crystal & space group & theory & result \\
\hline
PtCuBe4 & F-43m & r2SCAN meta-GGA & unit cell volume (Z = 4) 225.6 Å³; volume per atom 9.400 Å³ \\
half-Heusler MgLiP & - & revPBE & unit cell volume (12 atoms) 222.3 Å³; volume per atom 18.53 Å³ \\
BiMg$_{2}$ & Amm2, #38 & PET-MAD-S 1.6 (machine-learned potential) & unit cell volume (12 atoms) 307.0 Å³ \\
ordered Hf$_{0.5}$Zr$_{0.5}$O$_{2}$ & I$\bar{4}$m2, #119 & r2SCAN meta-GGA & unit cell volume (12 atoms) 170.2 Å³; volume per atom 14.18 Å³ \\
Al$_{6}$Fe$_{2}$SrSi$_{3}$ & P6/mmm, #191 & r2SCAN meta-GGA & unit cell volume 196.6 Å³; number of formula units Z 1 \\
TiWC & I$\bar{4}$m2, #119 & PET-OMAD-S (machine-learned potential) & unit cell volume 150.9 Å³; number of atoms in the cell 12 \\
Hg3ZrTe2Br6 & C2/c & r2SCAN+rVV10 & unit cell volume (48 atoms) 1535 Å³ \\
GaAlSb2 & R3m & DFT-LDA & unit cell volume (hexagonal axes, 12 atoms) 340.3 Å³; volume per atom 28.36 Å³ \\
CoNi12Ag3 & P4/mmm & EAM (force field) & unit cell volume (16 atoms) 197.8 Å³; volume per atom 12.36 Å³ \\
Bi6IrO12 & R-3 & r2SCAN meta-GGA & unit cell volume (hexagonal axes) 864.7 Å³; number of atoms in the cell 57; volume per atom 15.17 Å³ \\
Sn$_{8}$KRbP$_{6}$O$_{24}$ & R3, #146 & r2SCAN meta-GGA & unit cell volume (hexagonal axes) 2086 Å³; number of formula units Z 3 \\
YRaBr$_{5}$ & C2/c, #15 & r2SCAN+rVV10 & unit cell volume (Z = 4) 860.7 Å³ \\